Calculated properties

InZn13 in Fm-3c, No. 226 was studied in DFT (r2SCAN), where its volume of the conventional unit cell (112 atoms) equals 1777 Å³.
Pd12Rh2Co in C2/m, No. 12 was studied in DFT (r2SCAN), where its unit cell volume equals 439.1 Å³ and its number of formula units Z equals 2.
MnSi6 in Cmcm was studied in DFT (r2SCAN), where its unit cell volume (28 atoms) equals 373.8 Å³.
Within MACE-MPA-0 (machine-learned potential), ScPd4AlGa2 in P4/mmm (remark: doubtful: it relaxed to a cell whose proportions differ from the given one's by over 8%) is found to have a conventional cell volume of 123.9 Å³, a number of atoms in the cell of 8 and a volume per atom of 15.49 Å³.
InGaAlN3 in P21 was studied in DFT (PBEsol), where its cell volume equals 146.7 Å³, its number of formula units Z equals 2 and its volume per atom equals 12.23 Å³.
CoRh in R-3m, No. 166 was studied in PET-OMat-S (machine-learned potential), where its volume of the unit cell (hexagonal axes, Z = 3) equals 76.38 Å³ and its volume per atom equals 12.73 Å³.
Within DFT (PBEsol), Th2N2S in P-3m1 is found to have a unit cell volume (Z = 1) of 94.07 Å³.
Within HSEsol, Al4MgTe7 in P21, No. 4 is found to have a cell volume V of 733.0 Å³, a number of atoms in the cell of 24 and a volume per atom of 30.54 Å³.
SnZnMn6N2 in P4/mmm, No. 123 was studied in MACE-MPA-0 (machine-learned potential), where its unit cell volume (10 atoms) equals 117.7 Å³.
ZnCsAs in C2/m, No. 12 was studied in r2SCAN+D3(BJ), where its unit cell volume (Z = 4) equals 385.6 Å³.
Within DFT (PBEsol), Al2NiCo in P3m1, No. 156 is found to have a unit-cell volume (Z = 3) of 150.8 Å³.
AlB3N4 in P-43m, No. 215 was studied in DFT (r2SCAN), where its unit cell volume (8 atoms) equals 55.89 Å³ and its volume per atom equals 6.986 Å³.